Simulation summary

At the r2SCAN+rVV10 level, the Sb (01-12)–monolayer BiOI interface shows an energy per unit area to separate the interface into unrelaxed slabs of 0.269 J m⁻², an interlayer distance of 3.605 angstrom and a contact work function of 4.330 eV.
At the rMGGAC level, Na2IrBr6 in Fm-3m shows a computed bandgap of 0.00 eV.
According to r2SCAN+rVV10, La2GeBi in Cmcm has a number of electrons in occupied 5d states per La atom of 2.1, a number of electrons in occupied 4f states per La atom of 0.1, a barycentre of the filled part of the La 4f band referenced to the Fermi energy of -1.51 eV, a number of electrons in occupied 4s states per Ge atom of 1.4, a barycentre of the filled part of the Ge 4s band referenced to the Fermi energy of -8.07 eV and a number of electrons in occupied 4p states per Ge atom of 2.8.
At the r2SCAN level, Al17O21N3 in P1 shows a k²_max (thickness-shear mode) of 0.3 %, a maximum effective transverse piezoelectric coefficient e31,f of 0.17 C m⁻² and a largest energy harvesting figure of merit e31,f²/ε of 0.34 GPa.
According to HSE06, NbTaAu2Ag4S8 in P-4m2 (-1% equibiaxial strain in (001)) has a lowest optical-branch frequency at the BZ center (negative for an imaginary mode) of 19.79 cm^-1.
According to r2SCAN+rVV10, BaSrZnAs2 in Cmc21 has a ratio of bulk modulus to shear modulus of 1.69, a longitudinal sound velocity vL of 3.96 km/s, a S-wave velocity VS of 2.28 km/s, an average speed of sound of 2.53 km/s, a Debye temperature of 247 K and a κph,min of 0.51 W/mK.
At the PBEsol level, Mo3Ba2O8 in C2/m shows a formation energy of -2.20 eV/atom.
At the r2SCAN+rVV10 with HSE06 band edges level, N on Se's site in SrCa2Se3 in P-3m1 (site 2d at 1/3 2/3 0.82) shows an unpaired-electron count n_unp at a net charge of +2 of 1, an unpaired-electron count n_unp at a net charge of 0 of 1 and an unpaired-electron count n_unp at a net charge of -1 of 0.00.